Simulation summary

r2SCAN+rVV10 gives AcAs (space group P63/mmc, no. 194) a density of 7.45 g/cc, an energy relative to the most stable decomposition products of 200 meV per atom and an E_coh per atom of 5.03 eV per atom.

r2SCAN meta-GGA gives CuFe3Ti4 (space group P4/mmm, no. 123) a density of 6.49 g/cc.

r2SCAN meta-GGA gives SnAlNaTe3Se (space group P1, no. 1) a density of 4.208 g/cc, a mean distance to the closest neighbouring atom of 2.588 Å, an a-axis length of 6.806 Å, a lattice constant b of 7.042 Å, a unit-cell parameter c of 7.067 Å and an average distance from Se to its 2 nearest neighbors of 2.480 Å.

r2SCAN meta-GGA gives ZnGe3Si4As2 (space group I-4m2, no. 119) a density of 4.23 g/cc, an energy relative to the most stable decomposition products of 31 meV per atom and an E_coh per atom of 3.83 eV per atom.

r2SCAN meta-GGA gives Ga4Hf3Sn2O16 (space group C2/m) a density of 7.21 g/cc, an energy relative to the most stable decomposition products of 37 meV per atom and an E_coh per atom of 5.91 eV per atom.

r2SCAN meta-GGA predicts that Pt2Sm5Te2 (space group Cmce, no. 64) has a density of 9.24 g/cc, an energy relative to the most stable decomposition products of 16 meV per atom and a DOS at the Fermi level of 0.71 per eV per atom.

r2SCAN meta-GGA predicts that Sc17CO6N10 (space group C2/m, no. 12) has a density of 4.38 g/cc, an E_coh per atom of 6.69 eV per atom and a DOS at the Fermi level of 0.174 per eV per atom.

r2SCAN+U predicts that Ti2OF5 (space group P3221, no. 154) has a density of 3.05 g/cc.

r2SCAN meta-GGA gives SnAgTeS4 (space group Imma, no. 74) a density of 4.76 g/cc.

r2SCAN+rVV10 predicts that amorphous Si66Ca34 oxynitride with 33% N (remark: a learned potential made the glass) has a density of 2.816 g/cc, an elastic modulus of 102.593 GPa, a ⟨CN_cation⟩ of 4.701, a bond length averaged over all bonds of 2.004 Å and a per-atom formation energy of -2.480 eV per atom.

r2SCAN+rVV10 predicts that LaHP2O7·3H2O (space group Aea2, no. 41) has a density of 2.93 g/cc.

As measured, Nd2O2(CO3) (P63/mmc) has a density of 5890 kg/m³, or 5.89 g/cm³. r2SCAN meta-GGA predicts that Nd2O2(CO3) (neodymium dioxycarbonate) (space group Cmcm, no. 63) has a density of 5.81 g/cc and an energy relative to the most stable decomposition products of -54 meV per atom.